First-principles data

According to Stillinger-Weber (force field), Cd2SeS in Pmn21 has a volume of 26.2 Å³ per atom. According to r2SCAN+U, BaLaNiCoO6 in R-3 has a volume of 12.2 Å³ per atom. According to r²SCAN, K3InBrCl3 in Pm-3m has a volume of 32.7 Å³ per atom. According to r²SCAN, TiFe6Si in P4/mmm has a volume of 11.9 Å³ per atom. According to r²SCAN, RbBrCl2 in P4/mmm has a volume of 36.8 Å³ per atom. At the r²SCAN level, ScTaN2 in R3m shows a volume of 10.9 Å³ per atom. According to GGA-PBEsol, BaGaGeH in P3m1 has a volume of 20.5 Å³ per atom. At the r2SCAN+rVV10 level, KAlHF3 in P4bm shows a volume of 12.6 Å³ per atom.